Q: What does rev-vdW-DF2 give for ZnAu (No. 187) (same cell size and shape as AuAl) (remark: doubtful)?
A: The mean Fermi speed is 9.711 10⁵ m/s.

Task: estimate the r²SCAN result for VIrCoGa (F-43m).
Answer: mean Fermi speed 1.520 10⁵ m/s, spin polarization near E_F 90.42 % and highest spin magnetic moment among all atomic sites 1.617 μB

Q: What does MS2 give for CaRhP (P-6m2)?
A: The mean Fermi speed is 4.830 10⁵ m/s.

Task: estimate the r²SCAN result for CoAg2Cu (P4/mmm) (on the lattice of CoPt2Cu) (remark: doubtful).
Answer: mean Fermi speed 5.193 10⁵ m/s

Q: What does PBEsol give for Pt3La (No. 221) (remark: doubtful)?
A: The mean Fermi speed is 4.274 10⁵ m/s.

Task: estimate the PBEsol result for GaSn3 (No. 221) (remark: doubtful).
Answer: mean Fermi speed 9.220 10⁵ m/s

Q: What does HSE06 give for AgCuIn2 (P-6m2) (remark: doubtful)?
A: The mean Fermi speed is 11.71 10⁵ m/s.

Task: estimate the r2SCAN-L result for AgPd2Sn (P4mm) (remark: doubtful).
Answer: mean Fermi speed 5.766 10⁵ m/s

Q: What does r2SCAN+rVV10 give for NiCo2W (No. 123)?
A: The mean Fermi speed is 2.488 10⁵ m/s.

Task: estimate the PBEsol result for IrBa (No. 63) (remark: doubtful).
Answer: mean Fermi speed 3.914 10⁵ m/s

Q: What does SG4 give for ZnNb3 (No. 221) (remark: doubtful)?
A: The mean Fermi speed is 3.558 10⁵ m/s.

Task: estimate the rVV10 result for Ga2AgGe (No. 123) (remark: doubtful).
Answer: mean Fermi speed 11.21 10⁵ m/s

Q: What does PBEsol give for L12-ordered PtFe3 (uniaxially strained by +4.5% along [110])?
A: The mean Fermi speed is 3.271 10⁵ m/s, the spin polarization near E_F is -56.69 %, the highest spin magnetic moment among all atomic sites is 2.779 μB, the total energy per atom referenced to zero strain is 4.697 meV atom⁻¹ and the σ (uniaxial, tension positive) is 1.671 GPa.
In experiments on unstrained PtFe3 (Cu3Au type, Pm-3m), the ordered moment is 2.7 μB (for Fe, 4.2 K, atomically ordered).

Q: What does r2SCAN+D3(BJ) give for LaBr2 (lanthanum dibromide) (No. 160) ((0001)-plane biaxial strain: -1.2%)?
A: The mean Fermi speed is 1.108 10⁵ m/s, the total energy per atom referenced to zero strain is 1.556 meV atom⁻¹ and the average in-plane normal stress (+ tensile, − compressive) is -0.692 GPa.

Q: What does HISS give for ScMgGe2 (No. 123) (remark: doubtful)?
A: The mean Fermi speed is 8.367 10⁵ m/s.

Task: estimate the PBEsol result for AlTiAu2 (No. 123) (remark: doubtful).
Answer: mean Fermi speed 4.452 10⁵ m/s